r2SCAN+rVV10 predicts that PrBr₃ (101̄1)/BiOBr (001) has a work of separation of 0.184 J/m², a shortest distance across of 3.54 Å and an interface dipole of 0.134 eV. r2SCAN, from the Fermi surface gives TaNiGe (space group Pnma) a mean plasma frequency of 2.89 eV. r2SCAN gives rhombohedral Cu₂RuSc₄ (space group R3̄m, no. 166) a states at the Fermi level of 0.71 per eV per atom. r2SCAN predicts that tetragonal Pt₉V₂Mg (space group P4/mmm, no. 123) has a shear modulus of 106 GPa, a Young's modulus of 278 GPa, a Poisson ratio of 0.31, a density of 17.5 g/cm³, a hydrostatic bulk modulus of 238 GPa and a universal anisotropy index of 0.20. WC gives tetragonal BeCN₂ (space group I4̄m2, no. 119) a mean electron mass of 0.74 electron masses. r2SCAN with HSE06 band edges gives nitrogen replacing sulfur in wurtz-stannite CdLi₂SiS₄ (Wyckoff position 2a (0, 0.69, 0.34)) (remark: further charges may be stable) a zero phonon line (electron capture at charge 0) of 2.60 eV, a relaxation energy (electron capture at charge 0) of 0.71 eV, a mean phonon energy (electron capture at charge 0) of 52 meV, a lower bound on the Huang Rhys factor (electron capture at charge 0) of 13.8, a classical barrier to nonradiative capture (electron capture at charge 0) of 1.24 eV and an emission peak if radiative (electron capture at charge 0) of 1.88 eV. r2SCAN predicts that Sr2AgF6 (space group P-1) has a mean electron mass of 9.00 electron masses. r2SCAN gives Pd2AuZn2 (space group P4/mbm) a shear modulus of 22.6 GPa, a Young's modulus of 64.5 GPa, a Poisson ratio of 0.42, a density of 11.9 g/cm³, a hydrostatic bulk modulus of 141 GPa and a universal anisotropy index of 9.4.